Calculated properties

revTPSS run on Co2VGa (Fm-3m) finished: unit cell volume (Z = 4) = 184.0 Å³, volume per atom = 11.50 Å³
DFT (r2SCAN) run on BaCuGa (C2/m) finished: unit cell volume (Z = 4) = 328.3 Å³, volume per atom = 27.36 Å³
r2SCAN+rVV10 run on Bi₅CaIn₂ (I4/mmm) finished: unit cell volume = 471.8 Å³, number of atoms in the cell = 16
DFT (r2SCAN) run on GePd₂ (P6₃/mmc) finished: unit cell volume = 89.75 Å³, number of atoms in the cell = 6, volume per atom = 14.96 Å³
DFT (r2SCAN) run on Sc3Pt2In3 (P-62m) finished: unit cell volume = 161.9 Å³, number of atoms in the cell = 8
DFT (PBEsol) run on InLiMgO₃ (Imm2) finished: unit cell volume = 123.0 Å³, number of atoms in the cell = 12
r2SCAN0 run on Cu2ZnSnS4 (I-4) finished: unit cell volume = 318.1 Å³, number of formula units Z = 2, volume per atom = 19.88 Å³
MACE-MPA-0 (machine-learned potential) run on MgAg2SiTe4 (C2) finished: unit cell volume (16 atoms) = 517.5 Å³
DFT (r2SCAN) run on Mg₅Pd₃ScZn₃ (Imm2) finished: unit cell volume = 401.5 Å³, number of formula units Z = 2
SevenNet-0+D3(BJ) (machine-learned potential) run on ScAlN2 (R-3m) finished: unit cell volume (hexagonal axes) = 117.8 Å³, number of atoms in the cell = 12
optPBE-vdW run on As₆CdGe₃Zn₂ (C2) finished: unit cell volume = 597.4 Å³, number of formula units Z = 2
DFT (r2SCAN) run on Hf₂Sc₉Zr (Immm) finished: unit cell volume (Z = 2) = 574.2 Å³
PBE+U run on Gd₃Ge₂Ni₆ (Im-3m) finished: unit cell volume (44 atoms) = 704.4 Å³
DFT (r2SCAN) run on Bi₃CuTi₅ (P6₃/mcm) finished: unit cell volume = 336.2 Å³, number of atoms in the cell = 18, volume per atom = 18.68 Å³
r2SCAN+U run on FeMnO₄Si (Pnma) finished: unit cell volume = 315.8 Å³, number of atoms in the cell = 28
DFT (PBEsol) run on FeGa₂Te₄ (P-42m) (remark: not the ground state) finished: unit cell volume = 204.0 Å³, number of formula units Z = 1
DFT (r2SCAN) run on Co₄La₃Y (Imm2) finished: unit cell volume = 362.4 Å³, number of atoms in the cell = 16
DFT (PBEsol) run on GeLi₄N₆SnSr₃ (Cm) finished: unit cell volume = 406.0 Å³, number of atoms in the cell = 30
DFT (PBEsol) run on F₆KTiTl (P3m1) finished: unit cell volume (9 atoms) = 138.7 Å³
LAK run on CdN₂Sn (I-42d) finished: unit cell volume (Z = 4) = 260.4 Å³
DFT (PBEsol) run on As₄Pt₂SrY₃ (R3m) finished: unit cell volume (hexagonal axes) = 678.9 Å³, number of formula units Z = 3
DFT (r2SCAN) run on Nb4GaC2 (Cmcm) finished: unit cell volume (Z = 4) = 390.6 Å³
hybrid DFT (HSE06) run on alpha-AgGaO₂ finished: unit cell volume (hexagonal axes) = 144.4 Å³, number of atoms in the cell = 12
r2SCAN+rVV10 run on Al₆Sc₂Zr (P6/mmm) finished: unit cell volume = 162.1 Å³, number of atoms in the cell = 9